DFT results

YBiO2I2 (P4mm, #99), two-dimensional crystal, 2L by HSEsol => theoretical smallest direct gap 2.814 eV
Zr2Co2Au (P4/mbm, #127) by r2SCAN => mean Bader charge (Zr) 1.55 e, mean Bader charge (Co) -0.92 e, mean Bader charge (Au) -1.27 e
ordered Mg0.5Zn0.5Hf (P4mm, #99) by PBEsol => lowest optical phonon at the zone centre (negative if imaginary) 93.95 cm⁻¹, resistivity from phonons at 300 K (in the basal plane) 42.45 μΩ cm, resistivity from phonons at 300 K (along c) 80.37 μΩ cm, electron-phonon coupling constant λ 0.730, electrons' mean free path at 300 K 3.095 nm
ordered In0.25Ga0.75N (Cm, #8) by r2SCAN with spin–orbit coupling => undoped conductivity over relaxation time (900 K) 0.0013 ×10¹⁸ per Ω m s
CsKUBr6 (F-43m, #216) by r2SCAN => largest spin moment on one atom 1.994 μB
SnZnS2 (P3m1, #156) by PBEsol+D3(BJ) => formation energy -0.58 eV/atom
Sc2SeS (P63/mmc), P substituting for Se, 1 in 8 by r2SCAN => density of states within about 0.4 eV of the Fermi level 0.387 states/eV per atom
Bi4Te3S3 (R3m), (10-17) surface by r2SCAN+rVV10 => surface energy 0.50 J/m2
BaCr10S16 (P-1) by r2SCAN => nearest neighbours (Cr–S) 2.35 Å, nearest neighbours (Ba–S) 3.30 Å
Sc3Rh2Pt (P4/mmm) by PET-OMAD-S (machine-learned potential) => shear modulus (Hill average) 39.28 GPa, Young's modulus (Hill average) 107.7 GPa, elastic constant C11 174.5 GPa, elastic constant C12 117.6 GPa, elastic constant C13 128.2 GPa, elastic constant C33 159.4 GPa
Mg16AuZn12 (Cm) by r2SCAN => states at the Fermi level per eV per atom of its element (Au 5d) 0.040, states at the Fermi level per eV per atom of its element (Zn 3d) 0.006
Cd3Hg5O8 (P1), at 4 GPa by rev-vdW-DF2 (remark: doubtful) => hole mass (harmonic mean over directions) 1.161 m_e
Pa5Zr (C2/m) by r2SCAN => states at Fermi level with spin-orbit coupling 1.71 per eV per atom
RbRhPb4 (I4/mcm, #140) by Meep, on r2SCAN => wire-grid extinction ratio at 365 nm 30.4 dB, wire-grid transmittance at 365 nm 66 %
MnIrZn4 (C2/m, #12), uniaxial [100] strain of +1.5% by HSE06 => net magnetic moment 0.00 μB/atom
Sc2CrCo3 (P63/mmc, #194) by r2SCAN => net magnetic moment 0.57 μB/atom